SrCaZnAsP (space group Cmc2₁, no. 36) | r2SCAN | specific heat capacity at constant volume cV (T = 298 K): 0.393 J/g·K